Simulation summary

According to DFT (PBEsol), Sr₃Ta₂O₈ in R3̄m has a lowest Γ-point phonon frequency excluding acoustic modes (imaginary reported as negative) of -104.5 cm^-1, a mean high-frequency relative permittivity of 3.618, a directionally averaged long-wavelength refractive index of 1.902 and a refractive index difference ne − no of 0.038.
At the DFT (PBEsol) level, CuAlTe₂ (copper aluminium ditelluride) in R3m (+1.5% uniaxial deformation along [11̄00]) shows a lowest Γ-point phonon frequency excluding acoustic modes (imaginary reported as negative) of 37.96 cm^-1.
At the DFT (PBEsol) level, HfAuAl in P6̄m2 shows a lowest Γ-point phonon frequency excluding acoustic modes (imaginary reported as negative) of 78.41 cm^-1.
According to DFT (r2SCAN), hexagonal close-packed iridium (ε_biax = +3.6% in the (112̄0) plane, all other strains zero) has a lowest Γ-point phonon frequency excluding acoustic modes (imaginary reported as negative) of 100.2 cm^-1.
According to DFT (PBEsol), Ge₅Si₂C in P3m1 (-0.75% uniaxial deformation along [112̄0]) has a lowest Γ-point phonon frequency excluding acoustic modes (imaginary reported as negative) of 57.32 cm^-1.
According to DFT (LDA), YBiO₂I₂ in P4mm has a lowest Γ-point phonon frequency excluding acoustic modes (imaginary reported as negative) of 57.79 cm^-1.
At the rVV10 level, ZrTe in P4/nmm (+1.2% biaxial strain in the (001) plane) shows a lowest Γ-point phonon frequency excluding acoustic modes (imaginary reported as negative) of 57.17 cm^-1.
At the DFT (PBEsol) level, IrRhPt₁₀ in I4/mmm (under 1.5 GPa pressure) shows a lowest Γ-point phonon frequency excluding acoustic modes (imaginary reported as negative) of 53.47 cm^-1.